DFT results

DFT-LDA run on TiCoIrAl (Pmmm) finished: total magnetic moment = 0.47 μB/formula unit
DFT-LDA run on trigonal CsYMnCl6 (P-31m, No. 162) (remark: another spin order may be lower) finished: total magnetic moment = 5.00 μB/formula unit
r2SCAN meta-GGA run on cubic SrCaAuSb (F-43m, No. 216) finished: total magnetic moment = 0.00 μB/formula unit
r2SCAN+rVV10 run on orthorhombic BaGe4Si2 (Cmcm, No. 63) finished: total magnetic moment = 0.00 μB/formula unit